Compound  Space group  Functional  Result
ZrTiIr₄Cu₂  #123  MACE-MPA-0 (machine-learned potential)  volume of the unit cell 234.6 Å³; number of atoms in the cell 16
SrAgSeF  #129  r2SCAN  volume of the unit cell 161.4 Å³; number of atoms in the cell 8
Sn₃Ge₂Si  #156  LDA  volume of the unit cell 160.8 Å³; number of formula units Z 1
BiSbSeTe₂  #160  PBE+D3  volume of the unit cell (hexagonal axes, 15 atoms) 479.1 Å³
In₂CF₂  #164  LDA  volume of the unit cell 63.31 Å³; number of atoms in the cell 5
SrNdAlO₄  #107  r2SCAN  volume of the unit cell (14 atoms) 172.9 Å³
AsSbS₃  #12  r2SCAN+D3(BJ)  volume of the unit cell 475.4 Å³; number of atoms in the cell 20
Ba₃SrZn₂W₂O₁₂  #160  r2SCAN  volume of the unit cell (hexagonal axes) 792.0 Å³; number of formula units Z 3
Tl2Be5S6  P-4m2  r2SCAN  volume of the unit cell (Z = 1) 234.4 Å³
WSiO₅  #85  r2SCAN+U  volume of the unit cell 167.4 Å³; number of formula units Z 2
Ir3Te5Se  Cm  LAK  volume of the unit cell 441.7 Å³; number of formula units Z 2
Fe2Ti2O7  Cm  HSE06  volume of the unit cell (Z = 4) 596.6 Å³
La₂GaAlO₆  #148  PBE  volume of the unit cell (hexagonal axes) 350.4 Å³; number of formula units Z 3; volume per atom 11.68 Å³
Si₂ClF₅  #107  SCAN0  volume of the unit cell 319.3 Å³; number of formula units Z 2; volume per atom 19.95 Å³
PbFe₂SnO₆  #146  SevenNet-l3i5 (machine-learned potential)  volume of the unit cell (hexagonal axes) 376.6 Å³; number of formula units Z 3
TiTaCN  #160  revTPSS  volume of the unit cell (hexagonal axes, Z = 3) 124.6 Å³; volume per atom 10.38 Å³
Ir₂Sb₂TeS  #4  PBEsol  volume of the unit cell 242.1 Å³; number of formula units Z 2
ScSbO4  I-4  PBEsol  volume of the unit cell (12 atoms) 315.4 Å³; volume per atom 26.28 Å³
LaTl2BiSe4  P2/m  r2SCAN  volume of the unit cell 250.5 Å³; number of atoms in the cell 8
AgTlTe  #62  PBEsol  volume of the unit cell (12 atoms) 321.9 Å³
spinel ZnFeCrO₄  #74  r2SCAN+U  volume of the unit cell 295.1 Å³; number of atoms in the cell 28
In₂GaAl₂P₅  #160  PET-OMat-S (machine-learned potential)  volume of the unit cell (hexagonal axes) 689.7 Å³; number of formula units Z 3; volume per atom 22.99 Å³
NdPt₂Sn  #194  LDA  volume of the unit cell 161.9 Å³; number of atoms in the cell 8; volume per atom 20.24 Å³
Tl₃Y₂AcTe₆  #12  r2SCAN+rVV10  volume of the unit cell 863.3 Å³; number of formula units Z 2